DFT results

Compound & Symmetry & Theory & R(450 nm) [%] & R(550 nm) [%] & R(633 nm) [%] & R(650 nm) [%] \\
\hline
tetragonal Dy$_{9}$Sb$_{5}$O$_{5}$ & #85 & r2SCAN & 37 & 34 & 31 & 30 \\
TmNiGa2 & Cmcm & r2SCAN & 48 & 54 & 59 & 60 \\